Q: What does HSEsol give for NiCrV<sub>4</sub> [P4/mmm, tetragonal]?
A: The cell volume (Z = 1) is 71.54 Å³ and the volume per atom is 11.92 Å³.

Task: estimate the r²SCAN result for KMgBO3 [P213].
Answer: cell volume (24 atoms) 316.3 Å³ and volume per atom 13.18 Å³

Q: What does PBEsol give for TiSrLi<sub>2</sub>O<sub>4</sub> [I-42m, tetragonal]?
A: The conventional cell volume is 190.1 Å³ and the number of formula units Z is 2.

Task: estimate the PBEsol result for PtPd<sub>3</sub>CoNi<sub>5</sub> [Pmm2, orthorhombic].
Answer: cell volume V (Z = 1) 122.6 Å³

Q: What does r²SCAN+rVV10 give for Al<sub>3</sub>PdCo<sub>2</sub>Zr<sub>3</sub> [P-62m, hexagonal]?
A: The unit-cell volume (9 atoms) is 145.6 Å³.

Q: What does r²SCAN+U give for TiMn<sub>3</sub>O<sub>8</sub> [P6<sub>3</sub>mc, hexagonal]?
A: The unit-cell volume (Z = 2) is 250.1 Å³.

Q: What does PBEsol give for In<sub>6</sub>Pt<sub>2</sub>PrLaMg<sub>2</sub> [Pmm2, orthorhombic]?
A: The unit cell volume (Z = 1) is 268.2 Å³.

Task: estimate the r²SCANh result for TaTiTlO<sub>5</sub> [Pnma, orthorhombic].
Answer: cell volume V 461.1 Å³ and number of formula units Z 4

Task: estimate the r²SCAN+SOC result for W<sub>4</sub>Nb [C2/m, monoclinic].
Answer: volume of the unit cell 162.5 Å³ and number of atoms in the cell 10

Task: estimate the r²SCAN result for ZnRh<sub>2</sub>Zr [Fm-3m, cubic].
Answer: unit cell volume 245.2 Å³ and number of atoms in the cell 16

Q: What does PBE give for RbCsI<sub>2</sub> [R-3m, rhombohedral]?
A: The unit cell volume (hexagonal axes) is 676.2 Å³ and the number of formula units Z is 3.

Task: estimate the r²SCAN result for TaRbN<sub>2</sub> [Fd-3m, cubic].
Answer: cell volume V (32 atoms) 693.1 Å³